DFT results

* RbCd2Cl5 [Cmcm]: r2SCAN+rVV10 electron density-of-states effective mass 0.46 m₀, effective density of states in the conduction band at room temperature 7.9e+18 cm⁻³, CB1–CB2 separation 0.55 eV, mh* 1.4 m₀, mh* (DOS) 4.1 m₀, hole effective density of states (Nv) at room temperature 2.1e+20 cm⁻³
* OsPtSb2Ti2 [I-42d]: r²SCAN electron density-of-states effective mass 1.6 m₀, effective density of states in the conduction band at room temperature 5.3e+19 cm⁻³, CB1–CB2 separation 0.00 eV, mh* 1.1 m₀, mh* (DOS) 3.9 m₀, hole effective density of states (Nv) at room temperature 1.9e+20 cm⁻³
* hexagonal yttrium trihydride [P63cm]: r²SCAN electron density-of-states effective mass 0.47 m₀, effective density of states in the conduction band at room temperature 8.1e+18 cm⁻³, CB1–CB2 separation 1.22 eV, mh* 0.36 m₀, mh* (DOS) 0.36 m₀, hole effective density of states (Nv) at room temperature 5.5e+18 cm⁻³
* C30H28N2O14Zn3 [P-1]: r2SCAN+rVV10 electron density-of-states effective mass 13 m₀, effective density of states in the conduction band at room temperature 1.2e+21 cm⁻³, CB1–CB2 separation 0.06 eV, mh* (DOS) 12 m₀, hole effective density of states (Nv) at room temperature 1e+21 cm⁻³, valence-band separation Ev1 − Ev2 0.15 eV
* CmH2I [R-3m]: r2SCAN+rVV10 electron density-of-states effective mass 7.1 m₀, effective density of states in the conduction band at room temperature 4.7e+20 cm⁻³, energy difference from the first conduction band to the next with the same spin 0.00 eV, mh* 0.91 m₀, mh* (DOS) 1.3 m₀, hole effective density of states (Nv) at room temperature 3.5e+19 cm⁻³
* EuN3Re [C2/c]: r²SCAN electron density-of-states effective mass 2.7 m₀, effective density of states in the conduction band at room temperature 1.1e+20 cm⁻³, energy difference from the first conduction band to the next with the same spin 0.01 eV, mh* 19 m₀, mh* (DOS) 15 m₀, hole effective density of states (Nv) at room temperature 1.4e+21 cm⁻³
* skutterudite CeOs4P12: r²SCAN electron density-of-states effective mass 12 m₀, effective density of states in the conduction band at room temperature 1.1e+21 cm⁻³, energy difference from the first conduction band to the next with the same spin 0.00 eV, mh* 0.32 m₀, mh* (DOS) 0.30 m₀, hole effective density of states (Nv) at room temperature 4.1e+18 cm⁻³
* F5O7V4 [P1]: r2SCAN+U electron density-of-states effective mass 6.1 m₀, effective density of states in the conduction band at room temperature 3.8e+20 cm⁻³, energy difference from the first conduction band to the next with the same spin 0.06 eV, mh* (DOS) 30 m₀, hole effective density of states (Nv) at room temperature 4.2e+21 cm⁻³, VB1–VB2 splitting in the spin channel of the VBM 1.15 eV
* AgAlO7P2 [P21/c]: r²SCAN electron density-of-states effective mass 0.56 m₀, effective density of states in the conduction band at room temperature 1e+19 cm⁻³, CB1–CB2 separation 1.14 eV, mh* 25 m₀, mh* (DOS) 21 m₀, hole effective density of states (Nv) at room temperature 2.4e+21 cm⁻³
* Cl6Fe2LiRb [P1]: r2SCAN+U+rVV10 electron density-of-states effective mass 12 m₀, effective density of states in the conduction band at room temperature 1e+21 cm⁻³, energy difference from the first conduction band to the next with the same spin 0.16 eV, energy separation to the opposite-spin conduction band minimum 0.18 eV, mh* 11 m₀, mh* (DOS) 7.7 m₀
* Cl10Nb2OTe4 [P-1]: r2SCAN+rVV10 electron density-of-states effective mass 1.6 m₀, effective density of states in the conduction band at room temperature 5.2e+19 cm⁻³, CB1–CB2 separation 0.61 eV, mh* 2.8 m₀, mh* (DOS) 4.3 m₀, hole effective density of states (Nv) at room temperature 2.2e+20 cm⁻³
* Na3PaS8Y3 [R-3m]: r²SCAN electron density-of-states effective mass 0.60 m₀, effective density of states in the conduction band at room temperature 1.2e+19 cm⁻³, energy difference from the first conduction band to the next with the same spin 0.06 eV, energy separation to the opposite-spin conduction band minimum 0.09 eV, mh* (DOS) 11 m₀, hole effective density of states (Nv) at room temperature 8.9e+20 cm⁻³